MgZnSe2 [R3m]; DFT (PBEsol); unit cell volume (hexagonal axes, 12 atoms): 290.8 Å³